DFT results

When orthorhombic AgYTeSe (Cmm2) is calculated with MACE-MPA-0 (machine-learned potential), the cell volume is 439.0 Å³, the number of atoms in the cell is 16 and the volume per atom is 27.44 Å³.
When Li2BaGeSTeSe2 (Cm) is calculated with MACE-MPA-0 (machine-learned potential), the unit cell volume is 435.3 Å³ and the number of atoms in the cell is 16.
When NaCl-type NaBr is calculated with PET-OMAD-S (machine-learned potential), the volume of the unit cell is 208.9 Å³ and the number of atoms in the cell is 8.
When monoclinic SnMoHf$_2$Te$_6$S$_2$ (P2/m) is calculated with r²SCAN+rVV10, the unit cell volume is 348.3 Å³, the number of atoms in the cell is 12 and the volume per atom is 29.03 Å³.
We ran PET-OMat-S (machine-learned potential) on orthorhombic Al$_3$CuRu$_2$ (Cmmm) and found that its unit cell volume (12 atoms) is 160.8 Å³.
We ran PBEsol on Fe5Ni4Si3 (Imm2) and found that its unit cell volume is 259.2 Å³ and its number of formula units Z is 2.
When orthorhombic SnIn$_4$Sb$_2$Se (Ama2) is calculated with PBEsol, the cell volume V (Z = 4) is 1078 Å³ and the volume per atom is 33.69 Å³.
We ran HSE06+D3 on orthorhombic Ga$_2$Te$_5$ (Cmc2$_1$) and found that its conventional cell volume (Z = 4) is 915.7 Å³.